Simulation summary

formula, symmetry, system, theory, remark, result
SrIn2N2, #194, mobile holes (h⁺), r²SCAN + SOC, "The undoped crystal's own electrons and holes change the coefficient by 10 μV/K or more up to 10¹⁹ per cm³ at 900 K, and the second set's often at heavier doping and lower temperature too. Those values hang on the gap, and on giving electrons and holes the same relaxation time. r2SCAN usually makes a gap too narrow. HSE06 gives these bands a gap of 1.12 eV", Seebeck coefficient at 600 K and a carrier concentration of 1e+18 cm⁻³ 553 uV/K; Seebeck coefficient at 600 K and a carrier concentration of 1e+19 cm⁻³ 364 uV/K; Seebeck coefficient at 600 K and a carrier concentration of 1e+20 cm⁻³ 174 uV/K
Cs2Zn2STe2, C2/m, "(010) surface, 11.0 Å film", r²SCAN+D4, -, surface ionization potential (IP) 4.57 eV
Au4InSi(100) slab, #2, 13.4 Å thick, r2SCAN meta-GGA, doubtful: it includes the strain energy of another functional's geometry, surface formation energy 0.56 J m⁻²
spinel silver molybdate, -, -, "r²SCAN, harmonic", -, frequency of the highest optical mode at Γ with LO–TO splitting 866 1/cm